Simulation summary

TiK2O3 (space group Cmcm, No. 63) by r²SCAN -> unit cell volume 379.9 Å³, number of atoms in the cell 24
AlPd2Zr2Sb (space group I-42d, No. 122) by r²SCAN -> unit cell volume (24 atoms) 495.3 Å³